Simulation summary

We ran PBEsol+DMFT on intermetallic TiRuIrIn [F4̄3m, cubic] and found that its linear specific heat coefficient γ is 0.964 mJ/(mol K²). When chalcopyrite BeSnAs₂ is calculated with DFT-PBEsol, the lowest optical phonon frequency at Γ (imaginary shown as negative) is 74.77 1/cm, the isotropically averaged linear thermal expansion coefficient (TEC) at room temperature is 5.337 ×10⁻⁶ K⁻¹, the mode-averaged Grüneisen parameter at room temperature is 0.651, the Cp (300 K) is 87.32 J/(mol K) and the standard entropy at 298.15 K is 118.60 J/(mol K). When La3AgSnS7 [P63] is calculated with DFT-r2SCAN, the phonon entropy at 50 K is 49 J/(mol K), the phonon entropy at 100 K is 143 J/(mol K), the phonon entropy at 200 K is 298 J/(mol K), the phonon entropy at 298 K is 404 J/(mol K), the phonon entropy at 600 K is 606 J/(mol K) and the phonon entropy at 1000 K is 757 J/(mol K). We ran r2SCAN, harmonic on Li₂BaI₄ (lithium barium iodide) [Cccm, orthorhombic] and found that its r2SCAN first phonon gap ω_top/ω_bottom (no gap = 1) is 1.95, its zero-point energy (r2SCAN) is 22.2 meV/atom and its harmonic vibrational entropy at 298 K from r2SCAN is 329.0 J/(mol K). When Ba2ZnGa3Al4 [P-4m2] is calculated with DFT-r2SCAN, the convex hull distance ΔE_hull is 18 meV/atom, the cohesion energy is 3.23 eV atom⁻¹, the DOS at the Fermi level is 0.24 per eV per atom, the Sommerfeld constant without mass enhancement is 5.7 mJ/(mol K²) and the mass density is 4.85 g/cm^3. We ran DFT-r2SCAN on intermetallic Y₁₁Ru₄In₉ [Cmmm, orthorhombic] and found that its convex hull distance ΔE_hull is 7 meV/atom, its cohesion energy is 4.41 eV atom⁻¹, its DOS at the Fermi level is 0.47 per eV per atom, its Sommerfeld constant without mass enhancement is 26.4 mJ/(mol K²) and its mass density is 6.93 g/cm^3. We ran PBEsol+DMFT on Sc2FeCo3 [P63/mmc] and found that its linear specific heat coefficient γ is 33.594 mJ/(mol K²). We ran PBEsol+DMFT on Ti₂GeO [R3m, rhombohedral] and found that its linear specific heat coefficient γ is 9.500 mJ/(mol K²).